Formula; Space group; Theory; Result
AgPt2Sc; P4/mmm; PET-OMAD-S (machine-learned potential); unit cell volume (Z = 1) 65.56 Å³
ordered In0.25Al0.75As; P-43m; WC; "unit cell volume (8 atoms) 196.0 Å³; volume per atom 24.50 Å³"
ordered Sr0.5Ca0.5P; P-62m; r2SCAN meta-GGA; "unit cell volume 315.1 Å³; number of atoms in the cell 12; volume per atom 26.26 Å³"
TiGaInAs3; P3m1; DFT (PBE); "unit cell volume 156.5 Å³; number of atoms in the cell 6; volume per atom 26.08 Å³"
ZrMnZn3Hg; R3m; PET-OMat-S (machine-learned potential); "unit cell volume (hexagonal axes) 308.6 Å³; number of formula units Z 3"
Ti3MnO4F6; Fm-3m; PBE+U; "unit cell volume 1098 Å³; number of atoms in the cell 112"
Ti3NbSi2Ge2; Pmmm; MACE-MPA-0 (machine-learned potential); unit cell volume (8 atoms) 126.5 Å³
RhNd4Br5; C2/m; r²SCAN+rVV10; unit cell volume (Z = 2) 633.2 Å³